Calculated properties

Q: What does MACE-MPA-0 (machine-learned potential) give for CoPtPdSi3 (space group P4mm) (remark: doubtful: it relaxed to a cell whose proportions differ from the given one's by over 8%)?
A: The volume of the unit cell (Z = 1) is 77.66 Å³.

Task: estimate the PET-OMAD-S (machine-learned potential) result for B-Ta2O5 (space group C2/c).
Answer: unit cell volume 335.0 Å³ and number of atoms in the cell 28